Calculated properties

Q: What does r²SCAN+rVV10 give for monoclinic C8H12N2O3 (P21)?
A: The cell volume V (Z = 2) is 376.5 Å³.

Task: estimate the r2SCAN result for orthorhombic CaNiGa2 (Cmcm).
Answer: cell volume V (16 atoms) 287.3 Å³

Task: estimate the MACE-MPA-0 (machine-learned potential) result for wurtzite CdSe.
Answer: cell volume V (Z = 2) 121.2 Å³

Q: What does rev-vdW-DF2 give for hexagonal NbMo3S2Se6 (P-6m2)?
A: The cell volume V (Z = 1) is 241.9 Å³.

Task: estimate the rev-vdW-DF2 result for cubic LaRu4Sb12 (Im-3).
Answer: cell volume V (Z = 2) 818.0 Å³

Task: estimate the r²SCAN+rVV10 result for LuBiO3 (Pnma).
Answer: cell volume V (20 atoms) 284.8 Å³

Q: What does r²SCAN+rVV10 give for trigonal Tb2SiI2 (P-3m1)?
A: The cell volume V is 162.6 Å³, the number of formula units Z is 1 and the volume per atom is 32.52 Å³.

Q: What does HSE06 give for CdB2SiO6 (R-3)?
A: The cell volume V (hexagonal axes, Z = 3) is 274.4 Å³.

Q: What does PBEsol give for orthorhombic PbCdSn2Te3Se (Pmmm)?
A: The cell volume V (8 atoms) is 235.8 Å³.

Q: What does r2SCAN give for orthorhombic BaCu2Si2N (Fmmm)?
A: The cell volume V is 397.3 Å³ and the number of atoms in the cell is 24.

Task: estimate the HSE06 result for monoclinic VReO6 (C2).
Answer: cell volume V (16 atoms) 212.5 Å³

Q: What does vdW-DF-cx give for B2 CdO?
A: The cell volume V is 24.12 Å³, the number of formula units Z is 1 and the volume per atom is 12.06 Å³.